DFT results

compound & symmetry & functional & electron density-of-states effective mass [m0] & effective conduction band density of states (300 K) [cm^-3] & energy difference between the first and second conduction bands [eV] & hole effective mass m$_{h}$* [m0] & effective hole mass for density of states calculations [m0] & effective density of states for holes at room temperature [cm^-3] \\
\hline
Pr2(HPO3)3·H2O & P21/c & DFT-r2SCAN & 8.8 & 6.5e+20 & 0.00 & 26 & 16 & 1.6e+21 \\